| Formula | Symmetry | Theory | Unit cell volume (52 atoms) [Å³] |
|---|---|---|---|
| C5H5NOS | Pna21 | r2SCAN+rVV10 | 531.4 |